First-principles data

crystal; symmetry; system; method; remark; result
KIF2; P63/mmc; -1.5% biaxial strain in the (10-10) plane; WC; -; volume 25.3 Å³ per atom
NbRh; No. 123; -; SCAN; -; "density of states within about 0.2 eV of the Fermi level 0.765 states/eV per atom; mean Fermi velocity 6.412 10⁵ m/s"
TiWNi₂Si₂; No. 11; (100) slab, 12.1 Å thick layer; DFT-PBEsol; -; density of states within about 0.2 eV of the Fermi level 0.699 states/eV per atom
a-Si₀.₅₉Al₀.₄₁O₁.₇₉; -; -; r2SCAN+rVV10; "a learned potential made the glass; this method failed its lab check; its conductivities tend to be low"; Allen-Feldman thermal conductivity (600 K) 1.13 W/(m K)